DFT results

crystal & symmetry & functional & result \\
\hline
Ba2NdN2 & No. 166 & r2SCAN+rVV10 & barrier to sliding 0.05 meV/Å²; barrier to sliding, at the harder gap if there are two 0.05 meV/Å² \\
Th2SiCl2 & P-3m1 & r2SCAN+D4 & barrier to sliding 1.85 meV/Å²; barrier to sliding, at the harder gap if there are two 1.85 meV/Å² \\
K2Ca7 & No. 164 & r2SCAN+rVV10 & barrier to sliding 0.19 meV/Å²; barrier to sliding, at the harder gap if there are two 0.19 meV/Å² \\
SnSbTe2I & No. 150 & r2SCAN+rVV10 & barrier to sliding 0.70 meV/Å²; barrier to sliding, at the harder gap if there are two 0.91 meV/Å² \\
PtTe2 & No. 164 & optB86b-vdW & barrier to sliding 11.30 meV/Å²; barrier to sliding, at the harder gap if there are two 11.30 meV/Å² \\
HoSbTe3 & No. 166 & r2SCAN+D4 & barrier to sliding 1.80 meV/Å² \\
CrO(PO4) & No. 85 & r2SCAN+U+rVV10 & barrier to sliding 19.35 meV/Å² \\